Computed values

With HSE06, we obtain for BaW7O9 (space group P4/mmm) an enthalpy of formation of -1.43 eV atom⁻¹.
With r²SCAN+rVV10, we obtain for Ir(001) on WO3(010) (monoclinic tungsten trioxide structure) (remark: this method failed a lab check: a work of adhesion's change between two substrates) a separation work of 0.83 J/m^2, a work of adhesion (limited to the metal's work of cohesion) of 0.83 J/m^2 and a contact angle θ of 140 deg.
Calculations on the (010) surface of Sr2Ag2Ge (space group C2/c) (8.9 Å film) with HSEsol yield a WF of 2.88 eV.
With HSE06, we obtain for lanthanum scandium indium nitride (La5ScIn2N2) (space group I4/mmm, No. 139) a shear sound speed (polycrystalline) of 2.755 km s⁻¹ and a Debye characteristic temperature from elastic data of 308.8 K.
With PBEsol, we obtain for intermetallic IrCuZnSn (space group I-4m2, No. 119) a bulk modulus K of 171 GPa.
Calculations on ordered TiTa0.5Nb0.5 (space group F-43m, No. 216) with r2SCAN yield a Ta local moment of -0.14 μ_B and a Nb local moment of -0.28 μ_B.
With HSE06, we obtain for platinum gold arsenide (Pt6AuAs) (space group Fm-3m, No. 225) a bulk modulus K of 232 GPa.
With r2SCAN, we obtain for YPtCuSi2 (space group I-4m2) a N_4d(EF) of Y in states/(eV·Y atom) of 0.47, a N_5d(EF) of Pt in states/(eV·Pt atom) of 0.24, a N_3d(EF) of Cu in states/(eV·Cu atom) of 0.13 and a N_3p(EF) of Si in states/(eV·Si atom) of 0.25.